DFT results

CdHfF6 (P4/mmm), -2.25% biaxial strain in the (001) plane
functional: LDA
E_strain: 17.25 meV/atom
mean in-plane stress σ∥ (positive = tensile): -6.863 GPa

Pd15Sn4Bi (No. 123)
functional: r2SCAN
perceptual lightness L*: 85
CIELAB red-green coordinate a*: -1
color parameter b*: 2
CIELAB chroma C*: 2

Y4AlSe2 (No. 63)
functional: r²SCAN+rVV10
elastic modulus c11: 103 GPa
elastic modulus c12: 59.5 GPa
elastic modulus c13: 40.0 GPa
elastic modulus c22: 97.1 GPa
elastic modulus c23: 55.1 GPa
elastic modulus c33: 121 GPa

LaYScMg (F-43m)
functional: r2SCAN
density of states at the Fermi level: 1.27 per eV per atom